Simulation summary

At the r²SCAN with HSE06 band edges level, crystalline Ag in contact with Al2O3, with 4.5 interfacial O atoms per nm² (remark: a learned potential made the glass; doubtful) shows a barrier height ΦBp of 2.677 eV.
At the r2SCAN meta-GGA level, tetragonal La2Rh3IrSi4 in P-4m2 shows an electric field gradient Vzz at La of -6.67 ×10²¹ V/m², an EFG asymmetry parameter η at the La site of 0.13, an absolute value of the nuclear quadrupole coupling constant of lanthanum of 33.2 MHz and a highest La NQR frequency of 7.11 MHz.
According to r2SCAN meta-GGA, the (110) surface plane of CrB-type HfAl (t_film = 6.2 Å) has a calculated bandgap energy of 0.00 eV.
According to r²SCAN+rVV10, C13H20N2O in P-1 has a CBM effective mass of 10.00 m₀.
At the HSE06 hybrid DFT level, the Au 4f7/2 core level of delta-AuSn in P63/mmc shows a XPS binding energy referenced to EF of 83.84 eV.
According to r²SCAN+rVV10, triclinic C20H16N4O16Yb2 in P-1 has a distance between the nearest hydrogen and oxygen atoms of 0.99 Å, a distance between the nearest nitrogen and hydrogen atoms of 1.02 Å, a distance between the nearest hydrogen and carbon atoms of 1.08 Å, a distance between the nearest carbon and oxygen atoms of 1.24 Å, a distance between the nearest nitrogen and carbon atoms of 1.32 Å and a first-neighbor distance r(C–C) of 1.39 Å.
According to r²SCAN+rVV10, monoclinic C9H14Cl6N2O4 in P21 has an energy offset between the first and second valence bands of 0.00 eV.
At the r2SCAN meta-GGA level, tetragonal La8PtGe5 in I-4 shows a stiffness coefficient c11 of 102 GPa, a stiffness coefficient c12 of 33.1 GPa, a stiffness coefficient c13 of 28.3 GPa, a stiffness coefficient c33 of 88.3 GPa, a stiffness coefficient c44 of 19.4 GPa and a stiffness coefficient c66 of 23.5 GPa.
According to r2SCAN meta-GGA, YPtAl3 in I4mm has a lightness in the CIE L*a*b* color space of 80, an a* (CIELAB colour) of 1, a CIELAB b* of 3 and a CIE 1976 a,b chroma of 3.
According to r2SCAN meta-GGA, BiGaCr2S6 in P21/m (remark: without LO-TO splitting) has an ω_max(Γ) of 408 1/cm.
According to r²SCAN+rVV10 with HSE06 band edges, the NiTe2–monolayer SnSe2 interface (remark: this method failed a lab check: a barrier's change between two contacts, against spectra) has a barrier height ΦBn of 0.142 eV and a barrier height ΦBp of 1.29 eV.
According to r2SCAN meta-GGA, Sr2Mo2O5 in C2/c has a mass per unit volume of 5.93 g/cc, an E_compound − E_competing phases of 75 meV per atom and an E_coh of 5.69 eV per atom.
According to r2SCAN meta-GGA, filled skutterudite NdOs4Sb12 has a R(450 nm) of 52 %, a R(550 nm) of 47 %, a R(633 nm) of 46 % and a R(650 nm) of 47 %.
At the r2SCAN meta-GGA level, Hf5TaC6 in C2/m shows an atomic volume of 12.2 Å3/atom.
According to r²SCAN+U, Ba3NiRu2O9 in P63/mmc has a separation of the two highest valence bands in the VBM spin channel of 0.00 eV.
At the HISS level, the (010) surface plane of orthorhombic Ga2Al3As4Sb in Imm2 (t_film = 8.2 Å) shows a calculated lowest direct bandgap of 1.919 eV.